First-principles data

PET-OMAD-S (machine-learned potential) predicts that IrRhCuGa (space group F-43m) has a cell volume V (Z = 4) of 208.0 Å³.

PBEsol gives Li (space group Cmcm) a cell volume V of 80.94 Å³ and a number of atoms in the cell of 4.

AM05 predicts that rock-salt SrS (space group Fm-3m) has a cell volume V of 216.2 Å³ and a number of atoms in the cell of 8.

rev-vdW-DF2 gives RhBiSb (space group P2_1/c) a cell volume V (12 atoms) of 283.8 Å³.

r2SCAN predicts that Zr4CuSb7 (space group P4bm) has a cell volume V of 1105 Å³, a number of formula units Z of 4 and a volume per atom of 23.03 Å³.

LDA predicts that WCo (space group Pm-3m) has a cell volume V of 25.36 Å³ and a number of formula units Z of 1.

r2SCAN predicts that Mn5Ge2SiB (space group Cmcm) has a cell volume V of 434.2 Å³, a number of atoms in the cell of 36 and a volume per atom of 12.06 Å³.

r2SCAN predicts that Ca2NiFeO6 (space group P21/c) has a cell volume V of 204.4 Å³ and a number of atoms in the cell of 20.